Calculated properties

In the lab, Pb3Zn3V2TeO14 (cheremnykhite) shows a refractive index of 1.986 (at 589 nm, least principal value). DFT-r2SCAN predicts that Pb3Zn3V2TeO14 in P321 has a refractive index n_⊥ for polarisation normal to c of 2.050 and an index of refraction for c-polarized light of 2.035.